{"formula": "FrKLiAuTe2", "sg": "P3m1", "xc": "PET-MAD-S 1.6 (machine-learned potential)", "cell volume (Z = 1) [Å³]": 206.6}
{"formula": "Cs2ZnO2", "sg": "Ibam", "xc": "SevenNet-0 (machine-learned potential)", "unit cell volume (Z = 4) [Å³]": 471.5}
{"formula": "Ca4Ru4B3C", "sg": "I4mm", "xc": "PET-MAD-S 1.6 (machine-learned potential)", "unit-cell volume (24 atoms) [Å³]": 477.5, "volume per atom [Å³]": 19.90}
{"formula": "CoF3", "sg": "R-3c", "xc": "PBE", "remark": "not the ground state", "cell volume (hexagonal axes, Z = 6) [Å³]": 296.4, "volume per atom [Å³]": 12.35}
{"formula": "SrMgCl4", "sg": "I41/a", "xc": "r2SCAN", "cell volume (Z = 4) [Å³]": 627.6, "volume per atom [Å³]": 26.15}
{"formula": "SnGe", "sg": "Pmna", "xc": "GFN1-xTB (tight binding)", "conventional cell volume [Å³]": 226.1, "number of formula units Z": 4, "volume per atom [Å³]": 28.26}
{"formula": "Fe3CoSn4", "sg": "Im-3m", "xc": "SevenNet-0 (machine-learned potential)", "remark": "not the ground state", "volume of the unit cell [Å³]": 245.4, "number of formula units Z": 2}
{"formula": "K2SnMo2O8", "sg": "P1", "xc": "HSE06", "unit cell volume [Å³]": 227.4, "number of atoms in the cell": 13, "volume per atom [Å³]": 17.49}
{"formula": "rock-salt PbS", "xc": "MACE-MPA-0 (a learned potential that was trained on PBE), at its own relaxed structure and not DFT's", "volume of the unit cell (Z = 4) [Å³]": 218.1, "volume per atom [Å³]": 27.26}
{"formula": "Zn3N4Se", "sg": "Pmn21", "xc": "r2SCAN", "cell volume V [Å³]": 184.6, "number of atoms in the cell": 16}
{"formula": "TaNbN2", "sg": "Pmm2", "xc": "r2SCAN", "unit cell volume [Å³]": 43.28, "number of formula units Z": 1}
{"formula": "W3B", "sg": "Cmcm", "xc": "r2SCAN", "volume of the conventional unit cell (16 atoms) [Å³]": 213.0, "volume per atom [Å³]": 13.31}
{"formula": "GaNbC2", "sg": "P63mc", "xc": "r2SCAN", "unit cell volume (Z = 2) [Å³]": 108.3}
{"formula": "Mg2NbIn", "sg": "P4/mmm", "xc": "r2SCAN", "cell volume V [Å³]": 78.36, "number of formula units Z": 1}
{"formula": "SrMn3Sb2O9", "sg": "P63/mcm", "xc": "r2SCAN+U", "volume of the unit cell (Z = 2) [Å³]": 396.9}
{"formula": "Rh2O3", "sg": "R-3c", "xc": "r2SCAN+D3(BJ)", "cell volume (hexagonal axes, Z = 6) [Å³]": 315.0}